r2SCAN meta-GGA run on As2 Ge1 Si1 (Cm, #8) (remark: without LO-TO splitting) finished: highest optical phonon frequency at Γ = 428 cm-1